{"compound": "Nb5Ga2Si", "space_group": "I4/mcm", "method": "GGA-PBEsol", "total magnetic moment per formula unit [μB]": 0.00}
{"compound": "CaCrP", "space_group": "I41md", "method": "GGA-PBE", "total spin moment per formula unit [μB]": 0.00}
{"compound": "Sc6As2S", "space_group": "C2/m", "method": "r2SCAN+rVV10", "magnetic moment [μB/formula unit]": 0.00}
{"compound": "BaNiAs2", "space_group": "Cmcm", "method": "r²SCAN", "magnetic moment [μB per formula unit]": 0.00}
{"compound": "Sr23PdSn4O32", "space_group": "Cmmm", "method": "r2SCANh", "remark": "the magnetic order is undecided", "net moment [μB/formula unit]": 2.00}
{"compound": "Ni3Pt12Cu", "space_group": "P4/mmm", "method": "r²SCAN", "net magnetic moment [μB/formula unit]": 0.00}
{"compound": "SrY(BO3)2", "space_group": "C2/c", "method": "r²SCAN", "total magnetic moment per formula unit [μ_B]": 1.0}
{"compound": "Gd3Si2S8Br", "space_group": "C2/c", "method": "r²SCAN", "net magnetisation [μB per formula unit]": 0.00}